{"formula": "orthorhombic TiNbO₄", "sg": "Cmmm, orthorhombic", "case": "(100) facet, 9.9 Å thick layer", "xc": "DFT (PBEsol)", "E_surf [J/m^2]": 0.95}
{"formula": "GeSiO4", "sg": "C2221", "case": "(110) surface, 10.2 Å film", "xc": "PBE+D3(BJ)", "remark": "doubtful: it includes the strain energy of another functional's geometry", "E_surf [J/m^2]": 1.03}
{"formula": "trigonal SrLa₄Ti₄O₁₅", "sg": "P321, trigonal", "case": "(0001) facet", "xc": "DFT (PBEsol)", "E_surf [J/m^2]": 0.76}
{"formula": "ThCr2Si2-type LuIr₂Si₂", "case": "(001) facet", "xc": "r2SCAN+rVV10", "E_surf [J/m^2]": 1.99}
{"formula": "tetragonal NaHf₄Sn₂Si", "sg": "I4/mcm, tetragonal", "case": "(110) facet, same facet, different termination", "xc": "r2SCAN meta-GGA", "E_surf [J/m^2]": 1.19}
{"formula": "monoclinic CsPd₄Sb₄", "sg": "P2/m, monoclinic", "case": "(001) facet", "xc": "r2SCAN+rVV10", "E_surf [J/m^2]": 0.20}
{"formula": "BaPtSi3", "sg": "I4mm", "case": "(110) surface", "xc": "DFT (PBE)", "E_surf [J/m^2]": 0.77}
{"formula": "orthorhombic Ti₂CrN₃", "sg": "Immm, orthorhombic", "case": "(010) facet, 6.3 Å thick layer", "xc": "DFT (PBE)", "E_surf [J/m^2]": 1.09}
{"formula": "cubic AuBe", "sg": "Pm3̄m, cubic", "case": "(110) facet", "xc": "r2SCAN meta-GGA", "E_surf [J/m^2]": 1.09}
{"formula": "MgAuAs", "sg": "F-43m", "case": "(311) surface", "xc": "r2SCAN meta-GGA", "E_surf [J/m^2]": 0.76}
{"formula": "HfZrN2", "sg": "P-6m2", "case": "(11-20) surface, 4.8 Å film", "xc": "DFT (PBE)", "E_surf [J/m^2]": 2.43}
{"formula": "lautite (CuAsS)", "sg": "Pnma", "case": "(001) surface, 8.2 Å film", "xc": "r2SCAN meta-GGA", "remark": "doubtful: it includes the strain energy of another functional's geometry", "E_surf [J/m^2]": 1.06}
{"formula": "trigonal BaZnO₂", "sg": "P3₁21, trigonal", "case": "(101̄0) facet", "xc": "r2SCAN+rVV10", "E_surf [J/m^2]": 1.15}
{"formula": "Na2ZrN2", "sg": "P-3m1", "case": "(0001) surface", "xc": "r2SCAN+rVV10", "E_surf [J/m^2]": 0.20}
{"formula": "orthorhombic Ga₃PAs₂", "sg": "Imm2, orthorhombic", "case": "(010) facet, 11.8 Å thick layer", "xc": "r2SCAN meta-GGA", "E_surf [J/m^2]": 0.72}
{"formula": "Pd2CuSb", "sg": "Fm-3m", "case": "(111) surface", "xc": "DFT (PBE)", "remark": "perhaps lowered by a distortion", "E_surf [J/m^2]": 0.91}